Calculated properties

When C$_3$HfSn$_2$ (P3m1) is calculated with DFT (PBEsol), the minimum optical phonon frequency ω$_{min}$ at the Γ point (imaginary modes negative) is 69.19 cm^-1, the average high-frequency dielectric constant is 10.83 and the orientationally averaged refractive index in the long-wavelength limit is 3.291. We ran DFT (PBEsol) on Co$_2$GeLa$_2$Pb$_3$Si$_2$ (C2) and found that its aggregate compressional wave velocity V$_P$ is 3.988 km/s, its transverse elastic wave velocity in the polycrystal is 2.207 km/s and its θ$_D$ from the mean sound velocity is 264.8 K. When amorphous Al$_{0.5}$Mg$_{0.5}$O$_{0.91}$N$_{0.23}$ in contact with 4H-SiC is calculated with r2SCAN with hybrid band edges (remark: a learned potential made the glass), the valence band offset (VBO, barrier for holes) is 1.719 eV. When BeS$_4$Zn$_3$ (I-42m) is calculated with r2SCAN meta-GGA (remark: signs depend on the cell's orientation), the electro-optic tensor element r$_{41}$ is 1.28 pm/V and the electro-optic tensor element r$_{63}$ is 1.28 pm/V. When the AsBiNiO$_5$(100) surface (P-1) is calculated with r2SCAN+U, the surface ionization energy is 5.9 eV. When Ge3Sn4 (P-3m1) is calculated with r2SCAN meta-GGA, the formation energy per atom is 0.3 eV atom⁻¹. We ran DFT (PBEsol) on ordered NiGa$_{0.5}$Al$_{0.5}$ (Fm-3m) and found that its computed VBM–CBM gap is 0.0 eV. When HO$_4$V$_2$ (Pm) is calculated with r2SCAN+U, the E above hull is 30 meV atom⁻¹ and the density is 4.36 g/cm3. We ran r2SCAN+U on Ce2SiO4Te (Pbcm) and found that its effective DOS N$_v$ (T = 300 K) is 1.8e+20 cm^-3, its energy offset ΔE to the next same-spin valence band is 0.00 eV and its energy offset to the valence-band maximum of the other spin channel is 0.03 eV. When an arsenic-on-sulfur substitution in P$_2$S$_6$SbTl (P2$_1$) (site at 0.17 0.41 0.52, multiplicity 2, Wyckoff letter a) is calculated with r2SCAN+rVV10 with HSE06 band edges, the (-2/-1) level relative to the valence band maximum is 2.26 eV, the (-2/-1) level's depth below the conduction band minimum is 0.37 eV, the (-3/-2) level relative to the valence band maximum is 2.28 eV and the (-3/-2) level's depth below the conduction band minimum is 0.35 eV. When Sc2ZrIn3 (P4/mmm) is calculated with r2SCAN meta-GGA, the R at λ = 450 nm is 49 %, the R at λ = 550 nm is 47 %, the R at λ = 633 nm is 47 % and the R at λ = 650 nm is 47 %. When the Na$_2$O$_6$SiTe(0001) surface (R3) is calculated with r2SCAN meta-GGA, the surface electron affinity χ from a semilocal functional is 0.67 eV and the surface semilocal ionization energy is 4.79 eV. When TiNbMo3Al3 (Pmm2) is calculated with BLYP (remark: doubtful: it includes the strain energy of another functional's geometry), the formation energy per atom is -0.2 eV atom⁻¹. When Ag$_2$S$_8$U$_3$ (C2/m) is calculated with r2SCAN+rVV10, the electron effective mass m$_n$* (density of states) is 1.6 m_0, the effective density of states for electrons at T = 300 K is 4.9e+19 cm^-3, the separation between the lowest conduction band and the next one of the same spin is 0.33 eV, the exchange splitting between the conduction band minima of the two spin channels is 0.22 eV, the hole effective mass is 1.7 m_0 and the valence-band density-of-states effective mass is 3.8 m_0. When Cl$_6$RbSrTi (Cc) is calculated with r2SCAN+U+rVV10, the absolute value of eQV_zz/h at the strontium nucleus is 20.7 MHz, the maximum strontium nuclear quadrupole resonance (NQR) frequency is 3.40 MHz, the electric field gradient V$_{zz}$ at Ti is 8.92 ×10²¹ V/m², the EFG asymmetry parameter η at the Ti site is 0.13, the absolute value of eQV_zz/h at the titanium nucleus is 53.2 MHz and the maximum titanium nuclear quadrupole resonance (NQR) frequency is 11.4 MHz. When CH3NH3SnCl3 (Pm) is calculated with r2SCAN+rVV10, the electric field gradient V$_{zz}$ at N is 1.46 ×10²¹ V/m², the EFG asymmetry parameter η at the N site is 0.51, the absolute value of eQV_zz/h at the nitrogen nucleus is 0.720 MHz, the maximum nitrogen nuclear quadrupole resonance (NQR) frequency is 0.632 MHz, the electric field gradient V$_{zz}$ at Sn is -10.3 ×10²¹ V/m² and the EFG asymmetry parameter η at the Sn site is 0.14.